First-principles data

r2SCAN predicts that Gd2Rh2Pb (space group Cmmm) has a D(E_F) with spin-orbit interaction of 0.64 per eV per atom.
rVV10 gives tetragonal PuOI (space group P4/nmm) (remark: doubtful) an electronic DOS in a window of about ±0.2 eV centered on the Fermi energy of 1.992 states/eV per atom and a spin polarization near E_F of 100 %.
r2SCAN and r2SCAN+rVV10 predicts that monoclinic Ca6Sb2AsP (space group P2_1/c) has a highest polar LO phonon frequency of 321 1/cm.
r2SCAN+rVV10 gives monoclinic bismuth disulfide (BiS2) (space group C2/m) a theoretical density of 6.29 g cm⁻³, an energy relative to competing phases of 10 meV per atom and a cohesive energy of 3.24 eV per atom.
r2SCAN predicts that CuMg2V2O8 (space group P21/c) has a specific heat capacity at constant volume c_V (T = 298 K) of 0.688 kJ/(kg K).
r2SCAN predicts that Fe on the Co site in hexagonal intermetallic SrCo2Ga9 (space group P6/mmm) (1 in 4) has an a of 7.848 Å, a c-axis lattice parameter of 3.849 Å, a ⟨d_NN⟩ (dopant site, 3-fold coordination) of 2.267 Å and a volumetric strain based on volume per atom of 0.177 %.
r2SCAN predicts that hexagonal titanium copper silicide (Ti3Cu4Si2) (space group P-62m) has an imaginary part of the interband dielectric function at 3 eV of 13 and an imaginary part of the interband dielectric function at 5 eV of 10.
HSE06 predicts that SrMgZn2F8 (space group Cmmm) has an ion-clamped dielectric constant of 2.12, a refr. index of 1.46, a birefringence Δn of 0.040, a sub-gap reflectivity R of 0.034 and an electronic polarizability α_e of 10.1 Å³ per formula unit.